Calculated properties

Task: estimate the BEEF-vdW result for N1 Ni3 Pt1 (Pm-3m).
Answer: unit cell volume 55.91 Å³ and number of atoms in the cell 5